We ran r2SCAN on PtRhF6 (P-1) and found that its distance to the next valence band of its spin is 0.05 eV.
When Fe₂PbI₈ (C2/m) is calculated with r²SCAN+U+rVV10, the distance to the next valence band of its spin is 0.00 eV.
We ran r²SCAN+rVV10 on CrZn₂Tl₂Se₄ (C2/m) and found that its distance to the next valence band of its spin is 0.23 eV.
When vanadium(III) oxide (Iba2) is calculated with r²SCAN+U, the distance to the next valence band of its spin is 0.01 eV.
When PaLiNaBr₆ (P3̄1c) is calculated with r²SCAN+rVV10, the distance to the next valence band of its spin is 0.00 eV and the distance to the valence top of the other spin is 2.30 eV.
We ran r²SCAN+rVV10 on PuPbCs₂Se₄ (P2/m) and found that its distance to the next valence band of its spin is 0.31 eV.
We ran r2SCAN on ZnCm₂TiO₆ (P2₁/c) and found that its distance to the next valence band of its spin is 0.00 eV.
We ran r²SCAN+rVV10 on IrClF₄ (P2₁) and found that its distance to the next valence band of its spin is 0.31 eV.
We ran r2SCAN on MgCuRbF₆ (Imma) and found that its distance to the next valence band of its spin is 0.15 eV.
We ran r²SCAN+rVV10 on C₆H₄FeN₃O₄S (P1̄) and found that its distance to the next valence band of its spin is 0.34 eV.
We ran r²SCAN+U+rVV10 on Tl2CdFeCl6 (P4mm) and found that its distance to the next valence band of its spin is 0.31 eV.
We ran r2SCAN on ZnCuP₂O₇ (P1̄) and found that its distance to the next valence band of its spin is 0.00 eV.
We ran r²SCAN+rVV10 on AmFrBr₆ (R3̄m) and found that its distance to the next valence band of its spin is 0.17 eV.
We ran r²SCAN+U on brownmillerite GaMnSr₂O₅ and found that its distance to the next valence band of its spin is 0.29 eV.
We ran r2SCAN on Eu₅B₃O₉Cl (C222₁) and found that its distance to the next valence band of its spin is 0.00 eV.
When CsCoTiSe3 (P21/m) is calculated with r²SCAN+rVV10, the distance to the next valence band of its spin is 0.11 eV.
When UCeBa₂O₆ (C2/m) is calculated with r²SCAN+U, the distance to the next valence band of its spin is 2.83 eV and the distance to the valence top of the other spin is 1.61 eV.
When Rb2RuBr2Cl4 (I4/mmm) is calculated with r²SCAN+rVV10, the distance to the next valence band of its spin is 0.52 eV.
When Ti₄Ag₃SrO₁₂ (Im3̄) is calculated with r2SCAN, the distance to the next valence band of its spin is 0.00 eV.
We ran r²SCAN+U on V2P2O7 (C2/m) and found that its distance to the next valence band of its spin is 0.00 eV.
We ran r2SCAN on Li2Cu5Si4O14 (P-1) and found that its distance to the next valence band of its spin is 0.00 eV.
When C₃₀H₂₂Cl₂CuN₂O₁₂ (P1̄) is calculated with r²SCAN+rVV10, the distance to the next valence band of its spin is 0.44 eV and the distance to the valence top of the other spin is 0.08 eV.
When Tc₂Dy₅O₁₂ (C2/m) is calculated with r2SCAN, the distance to the next valence band of its spin is 0.05 eV.
When Np₂Tl₃NaS₆ (C2/m) is calculated with r²SCAN+rVV10, the distance to the next valence band of its spin is 0.24 eV.